{"compound": "thortveitite-type Sc2Ge2O7", "space_group": "C2/m", "method": "DFT-r2SCAN", "m*_DOS,e [mₑ]": 2.78, "hole DOS mass [mₑ]": 11.81, "minimum CB to CB+1 separation ΔE_min around the CBM [eV]": 0.26, "minimum directional electron effective mass [mₑ]": 1.73, "heaviest principal electron mass [mₑ]": 3.44, "splitting between the spin-up and spin-down conduction band minima [eV]": 0.00}
{"compound": "AgMg2InS4", "space_group": "Cm", "method": "r2SCAN+rVV10", "m*_DOS,e [mₑ]": 0.23, "hole DOS mass [mₑ]": 2.71, "minimum CB to CB+1 separation ΔE_min around the CBM [eV]": 1.73, "minimum directional electron effective mass [mₑ]": 0.20, "heaviest principal electron mass [mₑ]": 0.30, "splitting between the spin-up and spin-down conduction band minima [eV]": 0.00}
{"compound": "Mg₇SiN₆", "space_group": "Ibam", "method": "r2SCAN, without spin-orbit coupling, at 300 K", "m*_DOS,e [mₑ]": 0.28, "hole DOS mass [mₑ]": 1.32}
{"compound": "AlGa₄Be₃Si₃BN₁₂", "space_group": "Pc", "method": "a calculation of effective masses (r2SCAN on HSE06's structure, without spin-orbit coupling)", "m*_DOS,e [mₑ]": 0.40, "hole DOS mass [mₑ]": 2.05, "average hole effective mass [mₑ]": 1.64, "minimum CB to CB+1 separation ΔE_min around the CBM [eV]": 0.44, "minimum directional electron effective mass [mₑ]": 0.39, "heaviest principal electron mass [mₑ]": 0.43}